Simulation summary

orthorhombic Na2 Pt1 Se2 in Cmc2$_1$, no. 36 by HSE06 with spin-orbit coupling → spin splitting at the conduction edge in HSE06 8 meV, band gap with spin-orbit coupling in HSE06 1.83 eV, share of the valence edge's spins on one axis in HSE06 62 %, spin splitting at the valence edge in HSE06 5 meV, linear coefficient of the valence edge's spin splitting in HSE06 0.11 eV Å, excess of the least direct gap over the band gap with spin-orbit coupling in HSE06 0.50 eV
Li2Te in P-43m by HSE06 with spin-orbit coupling → spin splitting at the conduction edge in HSE06 0.000 meV, split-off energy of the conduction edge in HSE06 0.011 eV, band gap with spin-orbit coupling in HSE06 2.66 eV, spin splitting at the valence edge in HSE06 0.000 meV, split-off energy of the valence edge in HSE06 0.899 eV, excess of the least direct gap over the band gap with spin-orbit coupling in HSE06 0.00 eV